Computed values

HSE06 with spin–orbit coupling run on BaAs2O6 (C2/c), holes finished: Seebeck coefficient at 300 K (doping 1e+18 per cm³) = 661 μV/K, Seebeck coefficient at 300 K (doping 1e+19 per cm³) = 463 μV/K, Seebeck coefficient at 300 K (doping 1e+20 per cm³) = 265 μV/K, Seebeck coefficient at 300 K (doping 1e+21 per cm³) = 83 μV/K
r2SCAN+rVV10 run on yttrium iridium gold telluride (Y6Ir2AuTe3) (C2/m) finished: states at the Fermi level = 0.45 per eV per atom